r2SCAN predicts that chromium nitride (space group #194) has a closest Cr–N contact distance of 2.07 Å.
r2SCAN+rVV10 predicts that C8H7BrO3 (space group #15) has a closest H–O contact distance of 0.99 Å, a closest C–H contact distance of 1.08 Å, a closest C–O contact distance of 1.23 Å, a C–C nearest-neighbor distance of 1.38 Å and a closest C–Br contact distance of 1.90 Å.
r2SCAN+rVV10 gives C12H8BrClN2O4 (space group P-1) a closest C–Cl contact distance of 1.73 Å and a closest C–Br contact distance of 1.90 Å.
r2SCAN gives YWN3 (space group Ama2) a closest W–N contact distance of 1.79 Å and a closest Y–N contact distance of 2.30 Å.